Within non-SCC DFTB (tight binding), SiC (space group No. 156) is found to have a volume of the unit cell of 105.4 Å³ and a number of atoms in the cell of 10.